DFT results

Crystal, Symmetry, System, Functional, Remark, Result
α-Al2O3, -, N–C complex (N_O–C_Al), PBE0, C_Al–N_O(+4) has rearranged away from the named sites, (0/4+) level relative to the valence band maximum 1.90 eV
MgZn3O4, Pmn21, "Cl on O's site, site 2a at 0 0.17 0.62", DFT-HSE06, -, (0/+) level relative to the valence band maximum 3.15 eV; (0/+) level's depth below the conduction band minimum 0.06 eV
TeSe5, C2, "N on Se's site, site 4c at 0.11 0.61 0.34", r2SCAN+rVV10 with HSE06 band edges, -, (-/0) level relative to the valence band maximum 0.45 eV; (-/0) level's depth below the conduction band minimum 0.93 eV
diopside-type MgCaGe2O6, -, "substitutional F on the O site (F_O), site 8f at 0.14 0.26 0.66", r2SCAN with HSE06 band edges, -, (-/+) level relative to the valence band maximum 4.07 eV; (-/+) level's depth below the conduction band minimum 1.10 eV
orthorhombic CaB4S7, Pmn21, substitutional Li on the Ca site (Li_Ca), r2SCAN with HSE06 band edges, further charges may be stable, (-/0) level relative to the valence band maximum 0.59 eV; (-/0) level's depth below the conduction band minimum 3.19 eV
o'-P2O5, Pnma, "missing O atom (v_O), site 8d at 0.13 0.0 0.29", DD-RSH-CAM, -, (0/2+) level relative to the valence band maximum 4.87 eV; (0/2+) level's depth below the conduction band minimum 5.35 eV; (2-/0) level relative to the valence band maximum 6.95 eV; (2-/0) level's depth below the conduction band minimum 3.28 eV
tetragonal Ga2MgO4, P4122, "substitutional Si on the Ga site (Si_Ga), site 4b at 0.5 0.24 0", r2SCAN with HSE06 band edges, further charges may be stable, (0/+) level relative to the valence band maximum 4.71 eV; (0/+) level's depth below the conduction band minimum 0.04 eV
orthorhombic Ga5As3S3, Pmm2, "missing As atom (v_As), site 1c at 0.5 0 0.26", DD-RSH-CAM, further charges may be stable, (+/3+) level relative to the valence band maximum 0.04 eV; (+/3+) level's depth below the conduction band minimum 1.94 eV; (-/+) level relative to the valence band maximum 0.94 eV; (-/+) level's depth below the conduction band minimum 1.04 eV; (3-/-) level relative to the valence band maximum 1.73 eV; (3-/-) level's depth below the conduction band minimum 0.25 eV
α-BeO, -, vacancy–B complex (v_O–B_Be), DFT-HSE06, B_Be–v_O(-3) can rearrange into a lower defect; B_Be–v_O(-5) can rearrange into a lower defect; B_Be–v_O(-5) is lower with its parts further apart; some electrons of B_Be–v_O(-5) may be the host's own; B_Be–v_O(-5) may not be converged; B_Be–v_O can rearrange into a lower defect, (5-/3-) level relative to the valence band maximum 9.26 eV; (5-/3-) level's depth below the conduction band minimum 0.31 eV
orthorhombic Ni3Ta2S8, Pbam, substitutional W on the Ta site (W_Ta), DFT-HSE06, further charges may be stable, (0/+) level relative to the valence band maximum 0.82 eV; (0/+) level's depth below the conduction band minimum 0.27 eV
triclinic MgS2O7, P-1, "substitutional Li on the Mg site (Li_Mg), site 1a at 0 0 0", r2SCAN with HSE06 band edges, further charges may be stable, (-/0) level relative to the valence band maximum 2.09 eV; (-/0) level's depth below the conduction band minimum 5.77 eV
orthorhombic MgGeN2, Pna21, interstitial Ge, r2SCAN with HSE06 band edges, -, (0/2+) level relative to the valence band maximum 2.90 eV; (0/2+) level's depth below the conduction band minimum 1.24 eV
BaHfN2, P4/nmm, interstitial H, DFT-HSE06, -, (-/+) level relative to the valence band maximum 2.01 eV; (-/+) level's depth below the conduction band minimum 0.28 eV
AgCuInGaTe4, I-4, Mg on In's site, r2SCAN+rVV10 with HSE06 band edges, -, (-/0) level relative to the valence band maximum 0.03 eV; (-/0) level's depth below the conduction band minimum 1.08 eV
HfZrO4, Pc, "Al on Hf's site next to Al on Zr's site, an ordered alloy", DFT-HSE06, the host may rearrange around Al_Hf–Al_Zr(0), (2-/0) level relative to the valence band maximum 1.50 eV; (2-/0) level's depth below the conduction band minimum 4.08 eV
monoclinic ordered Sc0.25Al0.75N, Cm, substitutional Mg on the Sc site (Mg_Sc), r2SCAN with HSE06 band edges, -, (-/0) level relative to the valence band maximum 1.17 eV; (-/0) level's depth below the conduction band minimum 3.85 eV
monoclinic Ga2Cu2SeS3, C2, missing Ga atom (v_Ga), r2SCAN with HSE06 band edges, further charges may be stable, (-/0) level relative to the valence band maximum 0.26 eV; (-/0) level's depth below the conduction band minimum 1.68 eV; (2-/-) level relative to the valence band maximum 0.45 eV; (2-/-) level's depth below the conduction band minimum 1.48 eV; (3-/2-) level relative to the valence band maximum 0.86 eV; (3-/2-) level's depth below the conduction band minimum 1.07 eV
tetragonal Sn2ZnMgAs4, I-4, substitutional Al on the Mg site (Al_Mg), DFT-HSE06, -, (0/+) level relative to the valence band maximum 0.97 eV; (0/+) level's depth below the conduction band minimum 0.00 eV
Mg2ZnP2, P3m1, "C on P's site, site 1c at 2/3 1/3 0.13", DFT-HSE06, -, (-/0) level relative to the valence band maximum 0.00 eV; (-/0) level's depth below the conduction band minimum 1.65 eV
rock-salt BaO, Fm-3m, Ba interstitial (Ba_i), DFT-HSE06, further charges may be stable, (+/2+) level relative to the valence band maximum 3.32 eV; (+/2+) level's depth below the conduction band minimum 0.00 eV; (0/+) level relative to the valence band maximum 3.32 eV; (0/+) level's depth below the conduction band minimum 0.00 eV
orthorhombic Sc2SeS2, Immm, missing Sc atom (v_Sc), DFT-HSE06, -, (-/+) level relative to the valence band maximum 0.87 eV; (-/+) level's depth below the conduction band minimum 1.26 eV; (3-/-) level relative to the valence band maximum 0.88 eV; (3-/-) level's depth below the conduction band minimum 1.24 eV
orthorhombic ordered Sn0.75Ge0.25O2, Immm, substitutional Sb on the Ge site (Sb_Ge), r2SCAN with HSE06 band edges, "further charges may be stable; Its formation energy is below zero at every Fermi level, so either the crystal takes up this defect in bulk, or a competing phase that would limit it isn't listed", (0/+) level relative to the valence band maximum 2.85 eV; (0/+) level's depth below the conduction band minimum 0.02 eV
PrOBr, P4/nmm, Pr vacancy, DFT-HSE06, 4f levels left out, (3-/-) level relative to the valence band maximum 1.65 eV; (3-/-) level's depth below the conduction band minimum 3.88 eV
wurtzite GaN, -, Sn–Cd complex (Sn_Ga–Cd_Ga), DFT-HSE06, -, (0/+) level relative to the valence band maximum 0.10 eV; (0/+) level's depth below the conduction band minimum 3.10 eV
La2CuGaSe5, Cmc21, Ga on Cu's site, DFT-HSE06, further charges may be stable, (+/2+) level relative to the valence band maximum 1.04 eV; (+/2+) level's depth below the conduction band minimum 0.37 eV; (0/+) level relative to the valence band maximum 1.21 eV; (0/+) level's depth below the conduction band minimum 0.19 eV
Ba2Ca(BO3)2, C2/m, Be on B's site, DFT-HSE06, further charges may be stable, (0/+) level relative to the valence band maximum 0.56 eV; (0/+) level's depth below the conduction band minimum 5.34 eV; (-/0) level relative to the valence band maximum 1.03 eV; (-/0) level's depth below the conduction band minimum 4.87 eV
rock-salt MgO, -, substitutional N on the O site (N_O), DFT-HSE06, -, (+/3+) level relative to the valence band maximum 0.29 eV; (+/3+) level's depth below the conduction band minimum 6.25 eV; (0/+) level relative to the valence band maximum 1.07 eV; (0/+) level's depth below the conduction band minimum 5.47 eV; (-/0) level relative to the valence band maximum 2.45 eV; (-/0) level's depth below the conduction band minimum 4.10 eV
rhombohedral MgBa2C6O6N6, R-3, missing Mg atom (v_Mg), r2SCAN with HSE06 band edges, further charges may be stable, (2-/-) level relative to the valence band maximum 1.56 eV; (2-/-) level's depth below the conduction band minimum 4.14 eV
monoclinic TiGe2O6, C2/c, missing O atom (v_O), DFT-HSE06, -, (0/2+) level relative to the valence band maximum 3.29 eV; (0/2+) level's depth below the conduction band minimum 1.84 eV; (-/0) level relative to the valence band maximum 3.93 eV; (-/0) level's depth below the conduction band minimum 1.19 eV
α-BeCl2, -, substitutional Sc on the Be site (Sc_Be), DFT-HSE06, -, (0/+) level relative to the valence band maximum 4.23 eV; (0/+) level's depth below the conduction band minimum 3.62 eV; (-/0) level relative to the valence band maximum 6.73 eV; (-/0) level's depth below the conduction band minimum 1.12 eV
monoclinic CuYSe2, P2/m, "substitutional Zr on the Y site (Zr_Y), site 1f at 0 0.5 0.5", DFT-HSE06, -, (0/+) level relative to the valence band maximum 1.33 eV; (0/+) level's depth below the conduction band minimum 0.28 eV
Ba2Sn3O8, C2/m, "N on O's site, site 4i at 0.09 0 0.4", DFT-HSE06, -, (2+/3+) level relative to the valence band maximum 0.29 eV; (2+/3+) level's depth below the conduction band minimum 3.58 eV; (-/0) level relative to the valence band maximum 1.96 eV; (-/0) level's depth below the conduction band minimum 1.90 eV